DFT results

r²SCAN predicts that LuCuSb2 (P4/nmm) has an atomic volume of 22.0 A^3/atom.
r²SCAN gives MoVCaSrO6 (No. 7) a density of 5.25 g/cc, an energy relative to competing phases of 17 meV atom⁻¹ and a cohesive energy (E_coh) of 5.96 eV atom⁻¹.
r²SCAN gives BiPt5Mn (No. 123) a C_abs/V of a small sphere in water (400–700 nm) of 12 μm²/μm³ and a C_abs/V of a small sphere in water (700–1350 nm) of 3.2 μm²/μm³.
HSE06 gives GaMnY3S7 (No. 173) a computed direct gap E_g^dir of 2.94 eV.
r²SCAN+rVV10 predicts that bilayer TiSe2 (remark: this method failed a lab check: work of separation) has a separation energy per unit area of 0.332 J/m^2.
r²SCAN with HSE06 band edges gives interstitial Y in YBS3O12 (No. 15) a zero-phonon line (ZPL) for hole capture at q = -3 of 6.92 eV, a lattice reorganization energy λ (h⁺ capture, initial q = -3) of 3.82 eV, a mean phonon energy of the q → q + 1 hole-capture transition with q = -3 of 24 meV, a Huang–Rhys factor (lower bound) for hole capture in the -3 charge state of 160.2, a classical barrier height E_b for nonradiative h⁺ capture at q = -3 of 0.63 eV and a vertical emission energy for radiative hole capture by the -3 state of 3.10 eV.
r²SCAN+rVV10 gives YPSe3S (No. 2) an elastic constant C44 of 6.7 GPa, an elastic constant C55 of 9.9 GPa, an elastic constant C66 of 15.9 GPa, an elastic constant C14 of 4.0 GPa, an elastic constant C15 of -5.4 GPa and an elastic constant C16 of -11.4 GPa.
r²SCAN+U+rVV10 gives Cd3MnI8 (R-3m) a mean-field estimate of the ordering temperature of 3.1 K and a T_CW of -8.9 K.
SevenNet-l3i5+D3(BJ) (machine-learned potential) gives GaInS2 (No. 160) (-2% biaxial strain parallel to (0001)) a strain energy per atom of 7.007 meV atom⁻¹ and an average in-plane normal stress (+ tensile, − compressive) of -2.456 GPa.
r²SCAN gives Ca5Ge2P6 (No. 55) a mean Bader effective charge Q_B of Ca of 1.44 e, a mean Bader effective charge Q_B of Ge of 0.56 e and a mean Bader effective charge Q_B of P of -1.39 e.
r²SCAN predicts that Al3Au2La2 (No. 12) has a reflectance at a wavelength of 450 nm of 55 %, a reflectance at a wavelength of 550 nm of 58 %, a reflectance at a wavelength of 633 nm of 59 % and a reflectance at a wavelength of 650 nm of 59 %.
r²SCAN + spin-orbit coupling predicts that p-type conduction in Sr6CaZrB6O18 (No. 148) (remark: The holes are so heavy that they may hop rather than move in bands, which the calculation assumes) has a max. power factor/τ (T = 300 K) of 7.6 ×10¹⁰ W/(m K² s), a max. power factor/τ (T = 600 K) of 7.8 ×10¹⁰ W/(m K² s) and a max. power factor/τ (T = 900 K) of 7.7 ×10¹⁰ W/(m K² s).